DFT results

Crystal & Symmetry & Method & Total-energy difference E(nonpolar reference) − E(polar) [meV per atom] \\
\hline
IrAsS & #29 & r²SCAN & 572 \\
BiMgO$_3$ & #146 & r²SCAN & 67.4 \\
rhombohedral potassium iodate & - & r²SCAN & 231 \\
Na$_6$WP$_4$ & #186 & r²SCAN & 219 \\